DFT-r2SCAN gives In3Ga5As8 in #160 a volume of the unit cell (hexagonal axes) of 1195 Å³ and a number of formula units Z of 3.
r2SCAN+SOC predicts that YScSe2 in #164 has a unit cell volume (Z = 1) of 89.95 Å³.
DFT-PBEsol predicts that RuRh4Al5 in #123 has a unit cell volume of 131.2 Å³, a number of formula units Z of 1 and a volume per atom of 13.12 Å³.
MACE-MPA-0 (machine-learned potential) gives Ta2Si in I4/mcm a volume of the unit cell (12 atoms) of 194.4 Å³.